When Nd$_2$HgO$_4$ [C2/m] (at 300 K) is calculated with r²SCAN, the cutoff frequency for 50% of the phonon heat transport in 100 nm grains is 58 1/cm and the cutoff frequency for 90% of the phonon heat transport in 100 nm grains is 156 1/cm.

When Cu$_3$(PO$_4$)$_2$ [P-1] (at 300 K) is calculated with r²SCAN, the cutoff frequency for 50% of the phonon heat transport in 100 nm grains is 103 1/cm and the cutoff frequency for 90% of the phonon heat transport in 100 nm grains is 235 1/cm.

We ran r2SCAN+rVV10 on BaSr$_2$CaTe$_4$ [P2/m] (at 300 K) and found that its cutoff frequency for 50% of the phonon heat transport in 100 nm grains is 53 1/cm and its cutoff frequency for 90% of the phonon heat transport in 100 nm grains is 93 1/cm.

When Ba$_3$Mg$_2$Sb$_4$ [C2/m] (at 600 K) is calculated with r2SCAN+rVV10, the cutoff frequency for 50% of the phonon heat transport in 100 nm grains is 46 1/cm and the cutoff frequency for 90% of the phonon heat transport in 100 nm grains is 85 1/cm.

When MnV2Se2S2 [C2/m] (at 600 K) is calculated with r²SCAN, the cutoff frequency for 50% of the phonon heat transport in 100 nm grains is 70 1/cm and the cutoff frequency for 90% of the phonon heat transport in 100 nm grains is 208 1/cm.

When MgAs2O4 [P42/mbc] (at 300 K) is calculated with r²SCAN, the cutoff frequency for 50% of the phonon heat transport in 100 nm grains is 74 1/cm and the cutoff frequency for 90% of the phonon heat transport in 100 nm grains is 367 1/cm.

When MnSb$_2$O$_6$ [P-31m] (at 600 K) is calculated with r2SCAN+U, the cutoff frequency for 50% of the phonon heat transport in 100 nm grains is 94 1/cm and the cutoff frequency for 90% of the phonon heat transport in 100 nm grains is 333 1/cm.

When BaZnAsF [P4/nmm] (at 300 K) is calculated with r²SCAN, the cutoff frequency for 50% of the phonon heat transport in 100 nm grains is 62 1/cm and the cutoff frequency for 90% of the phonon heat transport in 100 nm grains is 164 1/cm.

When Mg$_4$VO$_5$ [I4/m] (at 600 K) is calculated with r2SCAN+U, the cutoff frequency for 50% of the phonon heat transport in 100 nm grains is 190 1/cm and the cutoff frequency for 90% of the phonon heat transport in 100 nm grains is 354 1/cm.

We ran r2SCAN+rVV10 on Ba$_4$SiP$_4$ [P-43n] (at 600 K) and found that its cutoff frequency for 50% of the phonon heat transport in 100 nm grains is 30 1/cm and its cutoff frequency for 90% of the phonon heat transport in 100 nm grains is 52 1/cm.

When zircon-type TmPO$_4$ (at 300 K) is calculated with r²SCAN, the cutoff frequency for 50% of the phonon heat transport in 100 nm grains is 88 1/cm and the cutoff frequency for 90% of the phonon heat transport in 100 nm grains is 205 1/cm.

We ran r²SCAN on Cu$_2$ScAlO$_4$ [P-3m1] (at 600 K) and found that its cutoff frequency for 50% of the phonon heat transport in 100 nm grains is 146 1/cm and its cutoff frequency for 90% of the phonon heat transport in 100 nm grains is 383 1/cm.

We ran r2SCAN+rVV10 on orpiment (As2S3) [P21/c] (at 300 K) and found that its cutoff frequency for 50% of the phonon heat transport in 100 nm grains is 55 1/cm and its cutoff frequency for 90% of the phonon heat transport in 100 nm grains is 118 1/cm.

We ran r2SCAN+U+rVV10 on NiAl$_2$Cl$_8$ [C2/c] (at 300 K) and found that its cutoff frequency for 50% of the phonon heat transport in 100 nm grains is 38 1/cm and its cutoff frequency for 90% of the phonon heat transport in 100 nm grains is 150 1/cm.

We ran r²SCAN on KPr(SeO$_4$)$_2$ [P2$_1$/c] (at 300 K) and found that its cutoff frequency for 50% of the phonon heat transport in 100 nm grains is 44 1/cm and its cutoff frequency for 90% of the phonon heat transport in 100 nm grains is 152 1/cm.

When CaLaPS [R3m] (at 300 K) is calculated with r2SCAN+rVV10, the cutoff frequency for 50% of the phonon heat transport in 100 nm grains is 85 1/cm and the cutoff frequency for 90% of the phonon heat transport in 100 nm grains is 173 1/cm.